Computed values

TaTiGe2 [P2/m]
functional: r²SCAN
mean Ta-site bond distance (CN = 12): 2.887 Å